According to PBEsol, Mn5FeGe2 (Amm2) (remark: another spin order may be lower) has a total magnetic moment of 9.19 μB per formula unit.
According to BLYP, corundum-type Mn2O3 has a total magnetic moment of 7.44 μB per formula unit.
At the r²SCAN+rVV10 level, triclinic Na2W4O13 (P-1) shows a total magnetic moment of 0.00 μB per formula unit.
According to r2SCAN, orthorhombic TiNbB2 (Amm2) has a total magnetic moment of 0.00 μB per formula unit.
According to r2SCAN, orthorhombic Y2Pt (Pnma) has a total magnetic moment of 0.00 μB per formula unit.
At the r²SCAN+rVV10 level, orthorhombic PbLuCuSe3 (Cmcm) shows a total magnetic moment of 0.00 μB per formula unit.
At the r²SCAN+U level, monoclinic BaMn(AsO4)2 (C2/m) shows a total magnetic moment of 0.00 μB per formula unit.
At the PBE level, monoclinic LaIrB (P21/c) shows a total magnetic moment of 0.00 μB per formula unit.
According to r2SCAN, tetragonal La6AuZn (I4/mmm) has a total magnetic moment of 0.00 μB per formula unit.
At the MS2 level, orthorhombic MoIrCo2 (Ama2) (remark: another spin order may be lower) shows a total magnetic moment of 1.99 μB per formula unit.
At the r2SCAN level, Hf2Ti (P63/mmc) shows a total magnetic moment of 0.00 μB per formula unit.
According to r2SCAN, orthorhombic MnGeSb2O8 (Cmmm) (remark: not the ground state) has a total magnetic moment of 4.89 μB per formula unit.
At the r²SCAN+U level, monoclinic Na2CaTiO4 (P21/m) shows a total magnetic moment of 0.00 μB per formula unit.
According to PBEsol, orthorhombic BaTb2PdO5 (Pnma) (remark: 4f moments left out) has a total magnetic moment of 0.00 μB per formula unit.
According to r2SCAN, AgHgSe (C2/m) has a total magnetic moment of 0.00 μB per formula unit.
According to r2SCAN, PdRu2O4 (Pm) has a total magnetic moment of 0.3 μB per formula unit.
At the PBE level, NiHfTa2O8 (Cm) shows a total magnetic moment of 0.00 μB per formula unit.
At the r2SCAN level, Ru2CoPt4Ag (P4/mmm) (remark: another spin order may be lower) shows a total magnetic moment of 6.77 μB per formula unit.
According to r²SCAN+rVV10, TlAgS (Pnma) has a total magnetic moment of 0.00 μB per formula unit.
At the HSE12s level, D03 Mn3Ga (remark: not the ground state) shows a total magnetic moment of 13.13 μB per formula unit.
At the r2SCAN level, tetragonal MnGe4Te5 (I4) (remark: not the ground state) shows a total magnetic moment of 5.0 μB per formula unit.
At the r²SCAN+rVV10 level, CdI (C2/m) shows a total magnetic moment of 0.00 μB per formula unit.
At the r²SCANh level, rhombohedral TlDySe2 (R-3m) (remark: 4f moments left out) shows a total magnetic moment of 0.00 μB per formula unit.
At the r2SCAN level, B2 PdIn shows a total magnetic moment of 0.00 μB per formula unit.
At the HSE06 level, orthorhombic CoNi3Cu4 (Cmm2) (remark: doubtful: the cell isn't fully relaxed; another spin order may be lower) shows a total magnetic moment of 5.20 μB per formula unit.
At the r²SCAN+rVV10 level, Rb4BeP2 (R-3m) shows a total magnetic moment of 0.00 μB per formula unit.
According to r²SCAN+rVV10, Mn3CoP3 (C2/m) has a total magnetic moment of 0.32 μB per formula unit.
According to r²SCAN+rVV10, tetragonal KGe2I5 (I4/mcm) has a total magnetic moment of 0.00 μB per formula unit.
According to r2SCAN, monoclinic NaLaSnSe4 (P21) has a total magnetic moment of 0.00 μB per formula unit.
At the r2SCAN level, rhombohedral ThZnAsN (R-3m) shows a total magnetic moment of 0.00 μB per formula unit.
At the r2SCAN level, orthorhombic Y3NiAl2 (Pnma) shows a total magnetic moment of 0.62 μB per formula unit.
According to revTPSS, antiperovskite Fe3PdN has a total magnetic moment of 8.28 μB per formula unit.